Calculated properties

tetragonal IrCo2NiPt4 intermetallic in P4/mmm, tetragonal was studied in DFT-PBEsol, where its unit cell volume (8 atoms) equals 108.0 Å³.
Co3Sn2 in R-3m was studied in DFT-r2SCAN, where its unit cell volume (hexagonal axes) equals 472.8 Å³, its number of atoms in the cell equals 30 and its volume per atom equals 15.76 Å³.
Within PET-MAD-S 1.6 (machine-learned potential), hexagonal HfVN2 (hafnium vanadium nitride) in P-6m2, hexagonal is found to have a unit cell volume of 40.12 Å³, a number of formula units Z of 1 and a volume per atom of 10.03 Å³.
Within r2SCAN+rVV10, ZrBr in R-3m is found to have a unit cell volume (hexagonal axes, Z = 6) of 301.9 Å³.
Mn7Ti4O18 in P3 was studied in r2SCAN+U, where its unit cell volume equals 315.8 Å³ and its number of formula units Z equals 1.
tetragonal NiRu intermetallic in P4/mmm, tetragonal was studied in DFT-PBEsol, where its unit cell volume equals 23.81 Å³, its number of atoms in the cell equals 2 and its volume per atom equals 11.91 Å³.
In2NP in P-4m2 was studied in revPBE, where its unit cell volume equals 86.68 Å³ and its number of formula units Z equals 1.
orthorhombic HfNbGe2 (hafnium niobium germanide) in Imm2, orthorhombic was studied in DFT (LDA), where its unit cell volume equals 146.9 Å³, its number of formula units Z equals 2 and its volume per atom equals 18.36 Å³.